formula; space group; method; result
Ge2HfTiO6; Pmm2, orthorhombic; PBE; "unit cell volume 135.2 Å³; number of formula units Z 1"
ordered PbZr0.5Ti0.5O3; Amm2, orthorhombic; PBE; volume of the unit cell (20 atoms) 288.7 Å³
gamma-CuI; F-43m, cubic; LDA; "cell volume V 207.8 Å³; number of formula units Z 4"
Na3Tl2; R-3m; r2SCAN; unit cell volume (hexagonal axes, 15 atoms) 403.5 Å³
CdZn2Se3; P3m1, trigonal; r2SCAN; "volume of the conventional unit cell 296.3 Å³; number of formula units Z 2"
ZnSnS2; P-6m2, hexagonal; rev-vdW-DF2; "unit cell volume 220.8 Å³; number of atoms in the cell 8"
Ni2AgIn4; R-3m, rhombohedral; HSE06; "volume of the unit cell (hexagonal axes) 421.0 Å³; number of atoms in the cell 21"
InB7N8; Amm2; rev-vdW-DF2; unit-cell volume (32 atoms) 319.7 Å³
LiSi2BO6; I-42d; PBE; "unit cell volume (Z = 4) 434.0 Å³; volume per atom 10.85 Å³"
Cu2CdSnSeTe3; Aem2, orthorhombic; MACE-MPA-0 (machine-learned potential); unit cell volume (32 atoms) 951.9 Å³
VFePd2; P4/mmm, tetragonal; r2SCAN; unit cell volume (4 atoms) 56.08 Å³
MnCu2; Immm, orthorhombic; PBEsol; "unit-cell volume 71.95 Å³; number of atoms in the cell 6"